Simulation summary

1. SiICl [C2/m]: r2SCAN+rVV10 formation energy -0.73 eV/atom
2. lithium magnesium vanadium oxide (LiMgVO4) [Cmcm]: r²SCAN formation energy -2.73 eV/atom